First-principles data

According to DFT-r2SCAN, Heusler AlCu₂Zr has a formation energy of -0.4 eV per atom.